We ran PET-OMAD-S (machine-learned potential) on TaGeSi in P3212 and found that its unit cell volume (9 atoms) is 135.5 Å³ and its volume per atom is 15.06 Å³. We ran r2SCAN+rVV10 on BePo in P6_3mc and found that its unit cell volume (4 atoms) is 99.88 Å³. We ran GGA-PBE on Sn2Pb2P2BrCl in P2/m and found that its unit cell volume is 226.8 Å³ and its number of formula units Z is 1. When Au2Ag2Sn in C2/c is calculated with GGA-PBEsol, the unit cell volume (20 atoms) is 359.2 Å³. When Sr14Sn3As12 in R3 is calculated with r2SCAN meta-GGA, the unit cell volume (hexagonal axes) is 2593 Å³, the number of formula units Z is 3 and the volume per atom is 29.80 Å³. We ran PBE+U on Sr8VGe2O14 in C2 and found that its unit cell volume (50 atoms) is 774.5 Å³. When Hg2O in Pn-3m is calculated with GGA-PBE, the unit cell volume (6 atoms) is 146.9 Å³ and the volume per atom is 24.48 Å³. When SnAs2Se4 in R-3m is calculated with r2SCAN+rVV10, the unit cell volume (hexagonal axes) is 503.2 Å³ and the number of formula units Z is 3. When CdBiO2F in P2_1/m is calculated with SevenNet-0+D3(BJ) (machine-learned potential), the unit cell volume is 172.3 Å³ and the number of atoms in the cell is 10. When MgZn2S2Se in I-4m2 is calculated with r2SCAN meta-GGA, the unit cell volume is 259.2 Å³, the number of formula units Z is 2 and the volume per atom is 21.60 Å³. When AgAuCdGeTe4 in I-4 is calculated with GAM, the unit cell volume is 563.6 Å³ and the number of atoms in the cell is 16. We ran HSEsol+SOC on La2Sc2HfZrPt4 in C222 and found that its unit cell volume is 447.2 Å³, its number of formula units Z is 2 and its volume per atom is 22.36 Å³. We ran r2SCAN meta-GGA on Sr3PbO4 in Pm-3m and found that its unit cell volume (Z = 1) is 138.1 Å³ and its volume per atom is 17.27 Å³. We ran r2SCAN meta-GGA on LaYPd4Al2 in P-6m2 and found that its unit cell volume (Z = 1) is 157.8 Å³. We ran PET-OMat-S (machine-learned potential) on rutile HfO2 and found that its unit cell volume is 76.18 Å³ and its number of formula units Z is 2. When YRh2Sn in I4/mmm is calculated with r2SCAN meta-GGA, the unit cell volume (8 atoms) is 144.0 Å³.